DFT results

(111) BiPdSe surface (P2₁3), terminated by a half layer of Se over 3 Bi and, on the other side, terminated by a half layer of Se over Bi by DFT (r2SCAN) → γ_avg 0.71 J m⁻², azimuthally averaged mean surface stress (tensile > 0) 1.1 N/m
silver(III) oxide (Ag₂O₃) (Fdd2), (111) facet, terminated by O over AgO and, on the other side, terminated by O over Ag by DFT (r2SCAN) → γ_avg 0.85 J m⁻², energy of occupied surface states above the valence band maximum 0.18 eV, energy separation of unfilled surface states below the conduction-band bottom 0.31 eV, azimuthally averaged mean surface stress (tensile > 0) -0.1 N/m
(0001) La₇Pt₃ surface (P6₃mc), terminated by La over 3 La and, on the other side, terminated by 3 Pt over 3 La by DFT (r2SCAN) → γ_avg 0.90 J m⁻², azimuthally averaged mean surface stress (tensile > 0) -0.2 N/m
(110) Ba₃O₆Ru surface (C2/m), terminated by a half layer of O over Ba by DFT (r2SCAN) → γ_avg 0.72 J m⁻², azimuthally averaged mean surface stress (tensile > 0) 1.8 N/m
Zr8N7 (C2/m), (20-1) surface, ending in Zr4N3 over Zr4N4 and, on the other side, ending in Zr4N4 over Zr4N3 by DFT (r2SCAN) → γ_avg 1.61 J m⁻², azimuthally averaged mean surface stress (tensile > 0) 3.9 N/m
(101) CuMg₄Rh₃ surface (I4/mmm), terminated by Mg over Rh, Mg and Rh and, on the other side, terminated by Cu over Mg by DFT (r2SCAN) → γ_avg 1.68 J m⁻², azimuthally averaged mean surface stress (tensile > 0) 1.3 N/m
(001) AlCo₂GaIr₂Ti₂ surface (P4̄m2), terminated by TiGa over CoIr and, on the other side, terminated by CoIr over TiAl by DFT (r2SCAN) → γ_avg 2.69 J m⁻², azimuthally averaged mean surface stress (tensile > 0) 3.8 N/m
(103) FeGa₂Se₄ surface (I4̄), terminated by Se over Fe and, on the other side, terminated by Se over Ga by DFT (r2SCAN) → γ_avg 0.51 J m⁻², azimuthally averaged mean surface stress (tensile > 0) 0.4 N/m
(101) HfRh₄Zn₃ surface (P4/mmm), terminated by a half layer of Rh over HfZn and, on the other side, terminated by a half layer of Rh over 2 Zn by DFT (r2SCAN) → γ_avg 2.35 J m⁻², azimuthally averaged mean surface stress (tensile > 0) 1.8 N/m
(100) Ag₃HfSc₄ surface (P4/mmm), terminated by HfAg₂ (out of HfAg₃) over 4 Sc and, on the other side, terminated by Ag (out of HfAg₃) over 4 Sc by DFT (r2SCAN) → γ_avg 1.45 J m⁻², azimuthally averaged mean surface stress (tensile > 0) 1.5 N/m
(011) Al₇CaCu₅ surface (Imm2), terminated by CaCu₂ over Al and, on the other side, terminated by CuAl over 2 Al by DFT (r2SCAN) → γ_avg 1.39 J m⁻², azimuthally averaged mean surface stress (tensile > 0) 1.3 N/m
MnF5 (P21), (011) surface, ending in F over F and F by r²SCAN+rVV10 (remark: The electron affinity lies outside the usual range, so it may be wrong) → γ_avg 0.12 J m⁻², azimuthally averaged mean surface stress (tensile > 0) -0.1 N/m
(101) NbO₄Ru surface (I4₁md), terminated by a half layer of Ru over O by DFT (r2SCAN) → γ_avg 1.67 J m⁻², azimuthally averaged mean surface stress (tensile > 0) 0.3 N/m
La2Ag3InGa4 (P-4m2), (100) surface, ending in LaAg2Ga2 over LaAgInGa2 and, on the other side, ending in LaAgInGa2 over LaAg2Ga2 by DFT (r2SCAN) → γ_avg 1.08 J m⁻², azimuthally averaged mean surface stress (tensile > 0) 1.6 N/m
ScCuGe (P-62m), (0001) surface, ending in Sc3Ge over Cu3Ge2 and, on the other side, ending in Cu3Ge2 over Sc3Ge by DFT (r2SCAN) → γ_avg 1.97 J m⁻², azimuthally averaged mean surface stress (tensile > 0) 1.3 N/m
(011) AgAl₃Sc₄ surface (Pmmm), terminated by Ag (out of ScAg) over ScAl and, on the other side, terminated by Sc (out of ScAg) over ScAl by DFT (r2SCAN) → γ_avg 1.57 J m⁻², azimuthally averaged mean surface stress (tensile > 0) 1.6 N/m